Computed values

r²SCAN gives a (10-12) slab of Y5Si3 (P63/mcm, no. 193) a vacuum work function of 3.39 eV. As measured, Y5Si3 (P63/mcm) has a work function of 3.5 eV.
r²SCAN predicts that a (111) slab of L21 Ni2NbGa (non-spin-polarized) has a vacuum work function of 4.84 eV.
r²SCAN gives the (010) surface of Ti3Sn (Cmcm) a vacuum work function of 4.02 eV.
r²SCAN gives the (100) surface of Mg8AgZn2 (C2/m) (ending in half a plane of Mg over Mg and MgZn) a vacuum work function of 3.74 eV.
r2SCAN+SOC gives a (010) slab of Au4Cu5Zn (C2/m, no. 12) (7.7 Å thin film) a vacuum work function of 4.75 eV.
HISS predicts that a (010) film of MnFe3Co (about 8 Å thick (on the ordered crystal's own axes)) (remark: doubtful) has a vacuum work function of 4.64 eV.
HSE06 gives a Nb atom occupying a Mo lattice site in a sheet of MoTe2 (on 1 of 12 sublattice sites) (remark: doubtful: the k-mesh, or the interpolation on it, may be too coarse) a vacuum work function of 5.10 eV.
HSE12s predicts that a (11-20) slab of CaCu2Al (R3m, no. 160) (8.3 Å thin film) has a vacuum work function of 3.69 eV.
r²SCAN predicts that a (10-11) slab of PdCu2Sn4 (R-3m, no. 166) (3.7 Å thin film) has a vacuum work function of 4.56 eV.
r²SCAN predicts that a (001) slab of Y3NiRh2 (Pnma, no. 62) (non-spin-polarized) has a vacuum work function of 3.12 eV.
r²SCAN predicts that the (11-21) surface of ErPtIn (P-62m) (ending in PtIn over Er) has a vacuum work function of 4.13 eV.
r²SCAN gives a (11-20) slab of Li6CuGa2 (R-3m, no. 166) a vacuum work function of 2.97 eV.